Calculated properties

When YTi2Ge4 (Immm) is calculated with r2SCAN, the unit cell volume (Z = 2) is 259.3 Å³ and the volume per atom is 18.52 Å³.

We ran r2SCAN on Fe6Ge2P (P-62m) and found that its unit cell volume is 107.8 Å³ and its number of formula units Z is 1.

When Ba2CaCu2Tl2O8 (#139) is calculated with PET-MAD-S 1.6 (machine-learned potential), the volume of the unit cell (Z = 2) is 442.4 Å³ and the volume per atom is 14.75 Å³.

When TiRuAs (P-62m) is calculated with r2SCAN+rVV10, the volume of the unit cell (Z = 3) is 133.1 Å³.

When AlInN2 (#26) is calculated with r2SCAN, the unit cell volume is 102.2 Å³, the number of formula units Z is 2 and the volume per atom is 12.77 Å³.

When KAlBiH (#156) is calculated with r2SCAN+D3(BJ), the volume of the unit cell (4 atoms) is 102.6 Å³.

When ferroelectric BaAl2O4 is calculated with r2SCAN, the unit cell volume (Z = 8) is 832.2 Å³.

When Ti3Mo (#38) is calculated with PET-OMat-S (machine-learned potential), the cell volume V is 133.8 Å³ and the number of atoms in the cell is 8.

When Al2TeSe (#160) is calculated with PBE+D3(BJ), the unit cell volume (hexagonal axes) is 329.4 Å³ and the number of formula units Z is 3.

When Cr3Nb9S16 (#4) is calculated with r2SCAN, the volume of the conventional unit cell (56 atoms) is 983.4 Å³.

We ran r2SCAN on C40 VGe2 (P6422) and found that its volume of the unit cell (9 atoms) is 130.0 Å³ and its volume per atom is 14.44 Å³.

We ran revTPSS on Ca2HgGa (Pmc21) and found that its cell volume (8 atoms) is 212.7 Å³ and its volume per atom is 26.59 Å³.

When RuCoSi (#129) is calculated with MACE-MPA-0 (machine-learned potential), the unit cell volume is 72.75 Å³ and the number of formula units Z is 2.

We ran r2SCAN on Hf2Mo3Si (#194) and found that its conventional cell volume is 205.9 Å³, its number of formula units Z is 2 and its volume per atom is 17.16 Å³.

When RuCuAl2 (#65) is calculated with LDA, the unit cell volume is 367.6 Å³ and the number of formula units Z is 6.

When Ga5AlP6 (#8) is calculated with r2SCAN, the unit-cell volume is 487.4 Å³ and the number of atoms in the cell is 24.